SbVZr [I4/mmm]
functional: HSE06 hybrid DFT
unit-cell volume: 229.8 Å³
number of atoms in the cell: 12

AgAlCuMg [F-43m]
functional: r2SCAN meta-GGA
unit-cell volume (16 atoms): 246.1 Å³

Ba₂CaSSe₃Sn [Pm]
functional: DFT (PBEsol)
unit-cell volume (8 atoms): 237.4 Å³
volume per atom: 29.68 Å³

barite-type BaCrO₄
functional: r2SCAN+rVV10
unit-cell volume (24 atoms): 361.4 Å³
volume per atom: 15.06 Å³

Pt₃SSe₅ [R3]
functional: PBE+D3(BJ)
unit-cell volume (hexagonal axes, 27 atoms): 524.1 Å³

C₄Ge₄PbSi₆Sn [Amm2]
functional: GFN1-xTB (tight binding)
unit-cell volume (32 atoms): 547.2 Å³
volume per atom: 17.10 Å³

Nb12Mn3Fe [Fm-3]
functional: DFT (PBEsol)
unit-cell volume (Z = 4): 1019 Å³

Mo₂Si [P4/nmm]
functional: PET-OMat-S (machine-learned potential)
unit-cell volume: 90.40 Å³
number of formula units Z: 2

β-tin-type InSb [I-4m2]
functional: PW91
unit-cell volume (4 atoms): 115.5 Å³

Fe₂Mn [C2/m]
functional: MEAM (force field)
remark: doubtful
unit-cell volume (Z = 2): 71.88 Å³

N₂OTaY [P-1]
functional: r2SCAN meta-GGA
unit-cell volume: 492.4 Å³
number of atoms in the cell: 40

AlNaSi [P4/nmm]
functional: DFT (PBEsol)
unit-cell volume: 123.1 Å³
number of formula units Z: 2

Ge₂PdPt [Pmn2₁]
functional: DFT (PBEsol)
unit-cell volume: 128.1 Å³
number of atoms in the cell: 8

SrAlSi [Cmcm]
functional: optB86b-vdW
unit-cell volume (Z = 4): 276.3 Å³

CsHRb₂Te [P4/mmm]
functional: r2SCAN+rVV10
unit-cell volume: 180.7 Å³
number of formula units Z: 1

RuTa₄W₃ [Im-3m]
functional: r2SCAN meta-GGA
unit-cell volume: 263.8 Å³
number of atoms in the cell: 16